Computed values

Calculations on In4Cd3ZnMg4 [P-43m, No. 215] with r2SCAN+D4 yield an electronic DOS in a window of about ±0.4 eV centered on the Fermi energy of 0.344 states/eV per atom and a mixing enthalpy with respect to F-43m MgZnIn and F-43m MgCdIn of -1.638 meV atom⁻¹.

Calculations on magnesium substituting for dysprosium in DyRbO2 [R-3m, No. 166] with DFT-HSE06 (remark: 4f levels left out) yield an E(+/−) - E_VBM of 0.93 eV and an E_CBM - E(+/−) of 4.14 eV.